Calculated properties

Fe1 H2 O4 Sc1 (space group Fdd2); DFT (r2SCAN); M_tot: 0.00 μB per formula unit
Y2MgNi2 (space group P4/mbm); DFT (PBEsol); total spin moment per formula unit: 0.00 μB
Ba1 O6 Ru2 Sr1 (space group Fm-3m); AM05 (remark: doubtful; another spin order may be lower); net magnetic moment: 2.50 μB/formula unit
N1 Sm1 (space group Fm-3m); DFT (PBE) (remark: 4f moments left out); magnetic moment per formula unit: 0.00 μB
Ca1 O4 S1 (space group Cmcm); DFT (PBE); total spin moment: 0.00 μB per formula unit
Ge1 Mn1 Ti6 (space group P-6m2); DFT (r2SCAN); magnetic moment per formula unit: 0.00 μB
Cr5 Mn5 Ni2 O16 (space group Cm); DFT (r2SCAN) (remark: another spin order may be lower); total spin moment per formula unit: 41.02 μB
MgCdBe2S4 (space group Pc); r2SCAN+rVV10; net moment: 0.00 μB/formula unit
B1 N2 Na2 Rb1 (space group I4/mmm); DFT (r2SCAN); magnetic moment: 0.00 μB/formula unit
rutile-type RhO2; DFT (r2SCAN) (remark: the magnetic order is undecided); magnetic moment: 0.71 μB per formula unit
K1 S4 Si1 Yb1 (space group P2_1); vdW-DF2 (remark: in its own antiferromagnetic order); magnetic moment: 0.00 μB per formula unit
LuAlO3 (space group Pnma); DFT (r2SCAN); net moment per formula unit: 0.00 μB
Cl9 Cu2 Fe1 Rb3 (space group P-3m1); r2SCAN+U; M_tot: 4.00 μB per formula unit
Al5 Au16 Be10 Cd2 Ir10 Pt2 (space group I4/m); DFT (r2SCAN); total magnetic moment: 0.00 μB/formula unit
Au1 Se2 Sn3 (space group I4/mmm); r2SCAN+rVV10; total magnetic moment: 0.00 μB/formula unit
B19 Ti2NiCu (space group Pmm2); DFT (r2SCAN) (remark: the magnetic order is undecided); total spin moment: 0.00 μB per formula unit
Nb3 S4 Ti2 (space group C2/m); DFT (PBEsol); magnetic moment: 0.00 μB per formula unit
Al4 Co6 Cu1 Ru1 (space group I4mm); BEEF-vdW (remark: another spin order may be lower); magnetic moment: 7.51 μB per formula unit
Br4 Cs1 V1 (space group P4/mbm); r2SCAN+U+rVV10; M_tot: 0.00 μB per formula unit
Br1 I1 Na4 Sb2 Sn2 (space group R3m); HSE06+D3; magnetic moment per formula unit: 0.00 μB
HfZrIr2Co2Pb2 (space group P-4m2); DFT (r2SCAN) (remark: doubtful: it relaxed to a cell whose proportions differ from the given one's by over 8%; another spin order may be lower); total magnetic moment: 4.0 μB per formula unit
Cd2 Mn1 Se3 (space group P6_3mc); DFT (PBEsol) (remark: not the ground state); magnetic moment: 5.00 μB per formula unit
LiTlCu2O4 (space group P42/mmc); DFT (r2SCAN); total spin moment: 0.00 μB per formula unit
Fe2 P2 U1 (space group I4/mmm); PBEsol+SOC; total magnetic moment per formula unit: 0.08 μB
S3 Se1 Ti1 V1 (space group Pm); DFT (r2SCAN) (remark: another spin order may be lower); magnetic moment: 1.10 μB/formula unit
B1 Co2 In2 La1 (space group P4/mmm); AM05 (remark: another spin order may be lower); magnetic moment: 1.48 μB per formula unit
Cd7 Mg16 S16 Se8 Sn1 (space group Pm); HSEsol; total spin moment per formula unit: 0.00 μB
Ti2FeRh (space group Fm-3m); WC; magnetic moment per formula unit: 0.54 μB
Co1 Ni5 Pt2 (space group P4/mmm); DFT (r2SCAN); total magnetic moment per formula unit: 6.7 μB
Ir1 O6 Y1 Zr1 (space group P2/c); DFT (r2SCAN); total spin moment per formula unit: 0.00 μB
Au1 Ga1 Mg1 (space group P-62m); DFT (r2SCAN); magnetic moment: 0.00 μB/formula unit
alpha-SnS (space group Pnma); optB86b-vdW; magnetic moment: 0.00 μB/formula unit